When cubic ZrNi₄Al (F4̄3m) is calculated with r2SCAN, the nearest neighbours (Ni–Ni) is 2.37 Å, the nearest neighbours (Ni–Al) is 2.79 Å and the nearest neighbours (Zr–Ni) is 2.79 Å.
We ran r2SCAN+rVV10 on the (0001) surface of Rb6Au2Se (R-3m) and found that its work function is 2.31 eV.
When orthorhombic FePdSbO₅ (Imma) is calculated with r2SCAN+U+rVV10, the density is 5.61 g/cm³ and the energy above competing phases is 243 meV/atom.
When orthorhombic ScTiSbO₆ (Pbcn) is calculated with r2SCAN+rVV10, the density is 5.16 g/cm³ and the cohesive energy is 6.07 eV/atom.
We ran r2SCAN on rhombohedral Cu₂CrTi₃S₈ (R3̄m) and found that its bulk modulus is 97 GPa.
We ran r2SCAN+rVV10 on La3Al2I2 (C2/m) and found that its log moment slope with log volume is 1.73 and its hydrostatic bulk modulus is 40.7 GPa.
We ran r2SCAN+rVV10 on the η′-Cu₆Sn₅(100)/fcc Au(110) interface and found that its work of separation is 2.28 J/m², its shortest distance across is 2.57 Å and its contact potential is -0.47 eV.
When Ba2PdAgAl6 (R-3m) is calculated with r2SCAN, the states at the Fermi level is 0.23 per eV per atom.
We ran PBEsol on tetragonal cadmium thioindate (CdIn₂S₄) (P4̄2m) and found that its static dielectric constant is 10.0. Measurements on CdIn2S4 (Fd-3m) find a static permittivity of 17.
We ran r2SCAN+SOC on conduction electrons in monoclinic BiSb₃S₆ (P2₁/m) (remark: The undoped crystal's own electrons and holes change the coefficient by 10 μV/K or more up to 10¹⁸ per cm³ at 900 K, and the second set's often at heavier doping and lower temperature too. Those values hang on the gap, and on giving electrons and holes the same relaxation time. r2SCAN usually makes a gap too narrow. HSE06 gives these bands a gap of 1.24 eV) and found that its Seebeck coefficient at 900 K (doping 1e+18 per cm³) is -461 μV/K, its Seebeck coefficient at 900 K (doping 1e+19 per cm³) is -371 μV/K, its Seebeck coefficient at 900 K (doping 1e+20 per cm³) is -186 μV/K and its Seebeck coefficient at 900 K (doping 1e+21 per cm³) is -54 μV/K.
When Sr2CaAu4Al3 (P-4m2) is calculated with r2SCAN, the volume is 23.2 Å³ per atom.
When beta-HfMo2O8 (C2/c) (+1.5% uniaxial strain along [100]) is calculated with PBEsol, the energy relative to the unstrained cell is 0.805 meV/atom and the uniaxial stress, positive in tension is 1.384 GPa.